At the DFT (r2SCAN) level, Sc5MgZn6 [Immm] shows a reflectivity at 450 nm of 47 %, a reflectivity at 550 nm of 49 %, a reflectivity at 633 nm of 48 % and a reflectivity at 650 nm of 47 %.
At the DFT (r2SCAN) level, RuPt3 [P4/mmm] shows a reflectivity at 450 nm of 73 %, a reflectivity at 550 nm of 75 %, a reflectivity at 633 nm of 78 % and a reflectivity at 650 nm of 79 %.
At the DFT (r2SCAN) level, LaPdAuSn2 [P21/m] shows a reflectivity at 450 nm of 46 %, a reflectivity at 550 nm of 56 %, a reflectivity at 633 nm of 55 % and a reflectivity at 650 nm of 55 %.
At the DFT (r2SCAN) level, VCrMnAl [F-43m] shows a reflectivity at 450 nm of 53 %, a reflectivity at 550 nm of 47 %, a reflectivity at 633 nm of 48 % and a reflectivity at 650 nm of 50 %.
According to DFT (r2SCAN), Pt6GaSn [P4/mmm] has a reflectivity at 450 nm of 63 %, a reflectivity at 550 nm of 63 %, a reflectivity at 633 nm of 64 % and a reflectivity at 650 nm of 64 %.
According to DFT (r2SCAN), Mg3Ga9Al2 [Immm] has a reflectivity at 450 nm of 80 %, a reflectivity at 550 nm of 80 %, a reflectivity at 633 nm of 77 % and a reflectivity at 650 nm of 77 %.
At the DFT (r2SCAN) level, Ca3Ir7B2 [R-3m] shows a reflectivity at 450 nm of 61 %, a reflectivity at 550 nm of 68 %, a reflectivity at 633 nm of 70 % and a reflectivity at 650 nm of 71 %.
At the DFT (r2SCAN) level, La3Ga4Ge4 [Immm] shows a reflectivity at 450 nm of 51 %, a reflectivity at 550 nm of 56 %, a reflectivity at 633 nm of 60 % and a reflectivity at 650 nm of 61 %.
At the r2SCAN+rVV10 level, Y4ZnSe2 [C2/m] shows a reflectivity at 450 nm of 36 %, a reflectivity at 550 nm of 42 %, a reflectivity at 633 nm of 46 % and a reflectivity at 650 nm of 47 %.
According to DFT (r2SCAN), SrAg2O3 [Pmmn] has a reflectivity at 450 nm of 33 %, a reflectivity at 550 nm of 42 %, a reflectivity at 633 nm of 46 % and a reflectivity at 650 nm of 47 %.
At the DFT (r2SCAN) level, ScHf4Zr3N8 [R-3m] shows a reflectivity at 450 nm of 78 %, a reflectivity at 550 nm of 91 %, a reflectivity at 633 nm of 94 % and a reflectivity at 650 nm of 94 %.
According to DFT (r2SCAN), LaYPdCu [F-43m] has a reflectivity at 450 nm of 35 %, a reflectivity at 550 nm of 49 %, a reflectivity at 633 nm of 41 % and a reflectivity at 650 nm of 39 %.
According to DFT (r2SCAN), TaRhPd [I4mm] has a reflectivity at 450 nm of 55 %, a reflectivity at 550 nm of 46 %, a reflectivity at 633 nm of 43 % and a reflectivity at 650 nm of 43 %.
At the DFT (r2SCAN) level, MgIr3B [P-62m] shows a reflectivity at 450 nm of 58 %, a reflectivity at 550 nm of 58 %, a reflectivity at 633 nm of 54 % and a reflectivity at 650 nm of 54 %.
According to DFT (r2SCAN), YMgRh [P-62m] has a reflectivity at 450 nm of 56 %, a reflectivity at 550 nm of 55 %, a reflectivity at 633 nm of 56 % and a reflectivity at 650 nm of 58 %.
According to DFT (r2SCAN), W5As4 [I4/m] has a reflectivity at 450 nm of 44 %, a reflectivity at 550 nm of 48 %, a reflectivity at 633 nm of 53 % and a reflectivity at 650 nm of 53 %.
According to DFT (r2SCAN), SrNbO3 [Cmcm] has a reflectivity at 450 nm of 12 %, a reflectivity at 550 nm of 35 %, a reflectivity at 633 nm of 38 % and a reflectivity at 650 nm of 38 %.
At the DFT (r2SCAN) level, Cu2AgZn3 [P4/mmm] shows a reflectivity at 450 nm of 46 %, a reflectivity at 550 nm of 65 %, a reflectivity at 633 nm of 94 % and a reflectivity at 650 nm of 95 %.
According to DFT (r2SCAN), ScNbB3 [Cmcm] has a reflectivity at 450 nm of 45 %, a reflectivity at 550 nm of 46 %, a reflectivity at 633 nm of 46 % and a reflectivity at 650 nm of 46 %.
According to DFT (r2SCAN), VRh2Pt [Ama2] has a reflectivity at 450 nm of 72 %, a reflectivity at 550 nm of 73 %, a reflectivity at 633 nm of 71 % and a reflectivity at 650 nm of 69 %.
At the DFT (r2SCAN) level, Rh4AuGa3 [P4/mmm] shows a reflectivity at 450 nm of 49 %, a reflectivity at 550 nm of 53 %, a reflectivity at 633 nm of 54 % and a reflectivity at 650 nm of 54 %.
According to r2SCAN+rVV10, Sb16S3 [R-3m] has a reflectivity at 450 nm of 69 %, a reflectivity at 550 nm of 64 %, a reflectivity at 633 nm of 63 % and a reflectivity at 650 nm of 63 %.
At the DFT (r2SCAN) level, PdSe2 [Pbcn] shows a reflectivity at 450 nm of 41 %, a reflectivity at 550 nm of 51 %, a reflectivity at 633 nm of 54 % and a reflectivity at 650 nm of 53 %.
At the DFT (r2SCAN) level, Ti3Cu2Ga4 [C2/m] shows a reflectivity at 450 nm of 40 %, a reflectivity at 550 nm of 42 %, a reflectivity at 633 nm of 48 % and a reflectivity at 650 nm of 49 %.